| formula | space group | case | method | remark | result |
|---|---|---|---|---|---|
| Rh3Ir | P4/mmm | - | DFT (r2SCAN) | - | average atomic basin volume of rhodium from Bader analysis 13.5 Å³; average atomic basin volume of iridium from Bader analysis 14.7 Å³ |
| ordered Ca2Ir2GaSi0.5Ge0.5 | I4mm, no. 107 | - | hybrid DFT (HSE06) | - | computed bandgap 0.00 eV |
| FeSO4 | Pnma, no. 62 | 300 K | r²SCAN+U | - | 100 × F_cubic/F_harmonic at classical thermal displacements 13; percentage of the inverse lifetime of heat-carrying phonons due to four-phonon collisions 14; coherence contribution to lattice thermal conductivity in percent 15 |
| Mg2YLu2In | P3m1, no. 156 | - | DFT (PBEsol) | - | N(E) within ~0.4 eV of EF 0.790 states/eV per atom; Voigt–Reuss–Hill shear modulus 30.26 GPa; Young's modulus E in the Hill approximation 76.45 GPa; highest Γ-point phonon frequency of the simulation cell 241.1 cm-1; energy of mixing ΔE_mix (reference states: Mg2Y3In and Mg2Lu3In, both in space group P-3m1) -1.756 meV per atom; Poisson's ratio (Hill) 0.263 |
| K2PbHgF8 | P2/m | - | r²SCAN shifted to the HSE06 gap | - | optical absorption edge at 1 μm⁻¹ (direct transitions only) 4.69 eV; computed onset–gap separation (E_onset − E_gap) 0.22 eV; optical absorption edge at 10 μm⁻¹ (direct transitions only) 5.77 eV; α_dir(589 nm) 0.00 per μm; ideal solar cell efficiency for a 0.5 μm thick absorber with direct absorption only 0.0 % |
| Cs2Ca3Br8 | C2/m, no. 12 | - | r²SCAN+rVV10 | - | distance to the convex hull 43 meV per atom; atomization energy per atom 3.77 eV/atom; theoretical density 3.27 g/cc |
| Cs3OAt | P6_3/mmc, no. 194 | - | r²SCAN+rVV10 shifted to the HSE06 gap | - | computed onset–gap separation (E_onset − E_gap) 0.20 eV; optical absorption edge at 10 μm⁻¹ (direct transitions only) 3.90 eV; α_dir(589 nm) 0.00 per μm; ideal solar cell efficiency for a 0.5 μm thick absorber with direct absorption only 7.8 % |
| Zr4N5 | C2/m, no. 12 | - | DFT (r2SCAN) | - | shear modulus μ 124 GPa; Young's modulus E 312 GPa; Poisson's ratio ν 0.26; theoretical density 6.07 g/cc; bulk modulus B 217 GPa; elastic anisotropy index Aᵁ 0.16 |
| Co3Ga | - | (100) surface slab, with a thickness of about 7 Å | hybrid DFT (HSE06) | - | computed bandgap 0.00 eV |
| K2Hf(OH)6 | R-3, no. 148 | - | r²SCAN+SOC | - | spin splitting of the valence band 0.00 meV; coefficient α of the SOC-induced valence-band spin splitting 0.00 eV Å; CB spin splitting 0.00 meV; coefficient α of the linear-in-k spin splitting in the conduction band 0.00 eV Å |
| CrP4O12 | C2/c, no. 15 | - | r²SCAN+U | - | Cr-site Vzz -6.00 ×10²¹ V/m²; asymmetry parameter η of the Cr EFG tensor 0.57; magnitude of CQ(Cr) 21.7 MHz; highest Cr NQR frequency 11.4 MHz |
| Sc2Mg2Pd | I4/mmm, no. 139 | - | DFT (r2SCAN) | - | B0 62 GPa |
| Sr2AsF | R-3m, no. 166 | - | DFT (PBEsol) | - | lowest q = 0 optical phonon frequency ν_opt (minus sign if imaginary) -76.55 cm-1 |
| usovite-type Ba2CaCuCr2F14 | - | 300 K | r²SCAN+U | - | a-axis lattice thermal conductivity of a single 100 nm grain 0.95 W m-1 K-1; lattice thermal conductivity κL of an individual 100 nm crystallite along the b axis 1.3 W m-1 K-1; κL ∥ c (within one 100 nm grain) 1.1 W m-1 K-1 |
| HfPtGe | Pnma, no. 62 | - | HSE06+SOC | - | undoped electrical conductivity over relaxation time along the a axis at room temperature 15 ×10¹⁸ per Ω m s; undoped electrical conductivity over relaxation time along the a axis at 600 K 16 ×10¹⁸ per Ω m s; undoped electrical conductivity over relaxation time along the a axis at 900 K 19 ×10¹⁸ per Ω m s; σbb/τ at zero doping and T = 300 K 25 ×10¹⁸ per Ω m s; σbb/τ at zero doping and T = 600 K 30 ×10¹⁸ per Ω m s; σbb/τ at zero doping and T = 900 K 37 ×10¹⁸ per Ω m s |
| In6NP4As | R3, no. 146 | (0001) biaxial strain, ε = -2% | DFT (PBEsol) | - | lowest q = 0 optical phonon frequency ν_opt (minus sign if imaginary) 48.47 cm-1 |
| KEu(SeO3)2 | C2/c, no. 15 | - | DFT (r2SCAN) | - | distance to the convex hull 0.0 meV per atom; atomization energy per atom 4.25 eV/atom; theoretical density 4.55 g/cc |
| ScTi4Rh5 | P4/mmm, no. 123 | - | DFT (r2SCAN) | - | computed bandgap 0.00 eV |
| InSe2 | C2/m, no. 12 | - | r²SCAN+rVV10 | - | mean net atomic charge of In from Bader analysis 1.18 e; mean net atomic charge of Se from Bader analysis -0.59 e |
| film of Cu2SiSe3 (010) on HgCdTe2 (100) [zincblende (110)] | - | - | r²SCAN+rVV10 | - | work of interfacial separation 0.290 J/m2; shortest film–substrate distance 2.66 Å; interface dipole potential 0.764 eV |
| Fr3P2Cl9 | P-3m1, no. 164 | - | r²SCAN+rVV10 | - | distance to the convex hull 0.0 meV per atom; theoretical density 4.16 g/cc; formation energy with SOC -1.483 eV/atom |
| Pt3Sn4 | C2/m, no. 12 | - | DFT (r2SCAN) | - | average atomic basin volume of platinum from Bader analysis 22.0 Å³; average atomic basin volume of tin from Bader analysis 20.1 Å³ |
| LaHCl2 | R3m, no. 160 | - | r²SCAN+rVV10 | - | distance to the convex hull 0.0 meV per atom; atomization energy per atom 4.46 eV/atom; theoretical density 3.87 g/cc |
| Sb2Te3 | C2/m, no. 12 | O substituting for Te, 4i site at (0.36, 0, 0.5), under the growth conditions most favorable for the defect | r²SCAN+rVV10 with HSE06 band edges | further charges may be stable | charge-state +2 formation energy (EF at the VB maximum) 0.88 eV; charge-state 0 formation energy (EF at the VB maximum) 0.71 eV; charge-state -2 formation energy (EF at the VB maximum) 1.71 eV |